DFT results

MgZn3S2Te2 in C2, +0.8% uniaxial strain along [100] | hybrid DFT (HSE06) | longest Te–neighbour distance in the first coordination sphere: 2.767 Å | mean transverse normal strain: -0.263 %